Simulation summary

Au3Ba10I17 (#11), compare: mixture; PBEsol; volume calculated with the PBEsol functional 38.88 Å³/atom; PBEsol formation energy -1.614 eV/atom